Simulation summary

triclinic NbS3 was studied in r2SCAN + SOC (remark: The undoped crystal's own electrons and holes change the coefficient by 10 μV/K or more up to 10¹⁹ per cm³ at 600 K and up to 10²⁰ at 900 K, and the second set's often at heavier doping and lower temperature too. Those values, of which some even have their sign reversed, hang on the gap, and on giving electrons and holes the same relaxation time. r2SCAN usually makes a gap too narrow. HSE06 gives these bands a gap of 1.09 eV), where its intrinsic Seebeck coefficient at 300 K equals -438 μV/K, its intrinsic Seebeck coefficient at 600 K equals -286 μV/K and its intrinsic Seebeck coefficient at 900 K equals -244 μV/K.
trigonal MgGeSe2 in P-3m1 was studied in HSE06 + SOC, where its thermopower S (undoped, a direction, 900 K) equals -350 μV/K and its intrinsic c-axis thermopower at 900 K equals -319 μV/K.
MgZn4O5 in P3m1 was studied in r2SCAN + SOC, where its intrinsic Seebeck coefficient at 900 K equals -633 μV/K.
monoclinic Ag2CdSiTe2Se2 in C2 was studied in HSE06 + SOC, where its S (undoped, highest-σ direction, 600 K) equals -670 μV/K, its S (undoped, highest-σ direction, 900 K) equals -431 μV/K, its undoped Seebeck coefficient along the second-best conducting direction at 600 K equals -668 μV/K, its undoped Seebeck coefficient along the second-best conducting direction at 900 K equals -456 μV/K, its Seebeck coefficient S of the undoped material at 600 K along the principal axis of lowest conductivity equals -773 μV/K and its Seebeck coefficient S of the undoped material at 900 K along the principal axis of lowest conductivity equals -504 μV/K.
Ba2Ca3Bi4 in P21/c was studied in r2SCAN + SOC (remark: The undoped crystal's own electrons and holes change the coefficient by 10 μV/K or more up to 10¹⁸ per cm³ at 300 K, up to 10¹⁹ at 600 K and up to 10²⁰ at 900 K, and the second set's often at heavier doping and lower temperature too. Those values hang on the gap, and on giving electrons and holes the same relaxation time. r2SCAN usually makes a gap too narrow. HSE06 gives these bands a gap of 0.31 eV), where its intrinsic Seebeck coefficient at 300 K equals 208 μV/K, its intrinsic Seebeck coefficient at 600 K equals 156 μV/K and its intrinsic Seebeck coefficient at 900 K equals 112 μV/K.
orthorhombic PdPtS2 in Pmmm was studied in r2SCAN + SOC (remark: The undoped crystal's own electrons and holes change the coefficient by 10 μV/K or more up to 10¹⁹ per cm³ at 300 K, up to 10²⁰ at 600 K and up to 10²⁰ at 900 K, and the second set's often at heavier doping and lower temperature too. Those values hang on the gap, and on giving electrons and holes the same relaxation time. r2SCAN usually makes a gap too narrow. HSE06 gives these bands a gap of 0.96 eV), where its intrinsic c-axis thermopower at 300 K equals -198 μV/K, its intrinsic c-axis thermopower at 600 K equals -48 μV/K and its intrinsic c-axis thermopower at 900 K equals -48 μV/K.
Within r2SCAN + SOC, tetragonal BaCuSeF in P4/nmm is found to have an intrinsic Seebeck coefficient at 900 K of -498 μV/K.
Within r2SCAN + SOC, BiOSe in I4/mmm (remark: The undoped crystal's own electrons and holes change the coefficient by 10 μV/K or more up to 10¹⁹ per cm³ at 600 K and up to 10²⁰ at 900 K, and the second set's often at heavier doping and lower temperature too. Those values, of which some even have their sign reversed, hang on the gap, and on giving electrons and holes the same relaxation time. r2SCAN usually makes a gap too narrow. HSE06 gives these bands a gap of 0.86 eV) is found to have an intrinsic Seebeck coefficient at 300 K of -348 μV/K, an intrinsic Seebeck coefficient at 600 K of -204 μV/K and an intrinsic Seebeck coefficient at 900 K of -154 μV/K.